Simulation summary

formula & symmetry & theory & total magnetic moment per atom [μB per atom] \\
\hline
LaBiO₄ & C2/c, monoclinic & r2SCAN & 0.00 \\
Na6H2TeS & Fm-3m & r²SCAN+rVV10 & 0.00 \\
La2NiRuO6 & R-3 & r2SCAN & 0.00 \\
YMgSi & Pnma, orthorhombic & PBE & 0.00 \\
CoPd₃Al₆ & P3m1, trigonal & r2SCAN & 0.00 \\
BaLu₂F₈ & C2/m, monoclinic & r2SCAN & 0.00 \\
Ca(OH)₂·H₂O & Pm, monoclinic & r2SCAN & 0.00 \\
SrLu₄O₇ & Cm, monoclinic & r2SCAN & 0.00 \\
BeZrO₃ & R-3c, rhombohedral & r2SCAN & 0.00 \\
distrontium cerate & Pbam, orthorhombic & r²SCAN+U & 0.00 \\
Zn2TiO4 & Imma & PBE & 0.00 \\
CaPdF₄ & I4/mcm, tetragonal & r²SCAN+rVV10 & 0.00 \\